Computed values

At the r2SCAN+rVV10 level, a Fm-3m platinum(111)/R-3 magnesium titanate (0001) junction shows a shortest nearest-neighbour distance across the interface of 2.55 Å and an interfacial dipole shift of 2.02 eV.
At the r2SCAN meta-GGA level, the platinum aluminum silicide Pt3Al5Si [#15] shows a shear modulus μ of 43.2 GPa, a Young's modulus (Y) of 118 GPa, a Poisson's ratio of 0.37, a ρ_calc of 8.20 g/cm3, a bulk modulus of elasticity of 150 GPa and a universal anisotropy factor AU of 0.21.
According to r2SCAN meta-GGA, ordered In0.6Al0.4As [#160] (+4.5% axial strain along [0001] at fixed cross-section) has a frequency of the lowest Γ-point optical mode (negative values denote imaginary frequencies) of 36.33 cm⁻¹.
At the r2SCAN+rVV10 with HSE06 band edges level, substitutional cobalt on the tellurium site (Co(Te)) in BaTeS3 [#62] shows a ZPL (e⁻ capture at q = 0) of 1.50 eV, a Franck-Condon shift dFC for capture of an electron by a center of charge 0 of 0.59 eV, an avg. phonon energy (e⁻ capture at q = 0) of 30 meV, a classical energy barrier to non-radiative electron capture by the defect in charge state 0 of 0.35 eV, an Eem (radiative e⁻ capture, initial charge 0) of 0.91 eV and a full width at half maximum of the emission band at 300 K for electron capture at charge 0 of 0.43 eV.
At the r2SCAN meta-GGA level, LiAcNbN3 [C2/c] shows a formation energy per atom of -1.27 eV atom⁻¹.
According to DFT (PBEsol), the copper magnesium aluminum telluride CuMg2AlTe4 [#121] has a C33 of 62.66 GPa, a C44 of 19.91 GPa, a maximum phonon frequency at Γ (simulation cell) of 299.0 cm⁻¹, a ν (Hill average) of 0.340, a speed of sound (longitudinal, polycrystalline) of 3.849 km s⁻¹ and a shear sound speed (polycrystalline) of 1.895 km s⁻¹.
According to r2SCAN meta-GGA, ScNi6In6 intermetallic [#71] has a bulk modulus of 124 GPa.
At the r2SCAN+rVV10 level, the cesium titanium sulfide Cs5Ti2S6 [#15] shows an E above hull of 3 meV per atom, a cohesive energy of 4.08 eV atom⁻¹ and a ρ_calc of 3.26 g/cm3.
According to r2SCAN shifted to the HSE06 gap, the barium neptunium oxide Ba2Np2O7 [#74] has a zero-frequency electronic refractive index of 2.06, an ε∞ of 4.23, an index of refraction at 589 nm of 2.14, a long-wavelength birefringence of 0.023, a birefringence (λ = 589 nm) of 0.041 and an absorption threshold for vertical transitions at α = 1 μm⁻¹ of 2.77 eV.
According to r2SCAN meta-GGA, V7Fe6 intermetallic [#166] has a Vzz at the Fe nucleus of -1.93 ×10²¹ V/m² and a Fe-site field-gradient asymmetry parameter of 0.01.
According to r2SCAN meta-GGA, Ba3Tb2O5Cl2 [I4/mmm] has a hole effective mass in the ab plane of 0.87 m₀.
At the r2SCAN meta-GGA level, Ca2PdSn8 intermetallic [#123] (remark: metallic, and in good metals electrons carry most of the heat) shows a Pugh ratio (K/G) of 2.78, a P-wave velocity VP of 3.49 km s⁻¹, a vt of 1.72 km s⁻¹, an average sound velocity of 1.93 km s⁻¹, a Debye temp. of 195 K and a minimum lattice thermal conductivity of 0.44 W/m-K.
According to r2SCAN+rVV10, Ag3TaSe3S [#160] has a V/N of 28.5 Å³ per atom.
At the r2SCAN meta-GGA level, Ag2Al5 intermetallic [#166] shows an rms Fermi velocity √⟨v_F²⟩ of 1.08 ×10⁶ m/s, an ω_log of 20 meV, an Allen–Dynes root-mean-square phonon frequency ω2 of 26 meV, an Eliashberg function moment 2∫ω α²F(ω) dω of 280 meV², a phonon energy ħω where cumulative λ(ω) reaches λ/2 of 24 meV and a maximum phonon energy of 42 meV.
At the r2SCAN meta-GGA level, Ba2Pt6SnAs [C2/m] shows a Vzz at the Ba nucleus of 3.74 ×10²¹ V/m², a Ba-site field-gradient asymmetry parameter of 0.84, an abs(CQ) for Ba of 21.3 MHz, a Ba NQR frequency ν_NQR (highest line) of 11.9 MHz, a Vzz at the Sn nucleus of -14.3 ×10²¹ V/m² and a Sn-site field-gradient asymmetry parameter of 0.22.
According to r2SCAN+U, V4OF11 [#1] has a Pugh ratio (K/G) of 0.76, a P-wave velocity VP of 4.87 km s⁻¹, a vt of 3.36 km s⁻¹, an average sound velocity of 3.66 km s⁻¹, a Debye temp. of 470 K and a minimum lattice thermal conductivity of 1.2 W/m-K.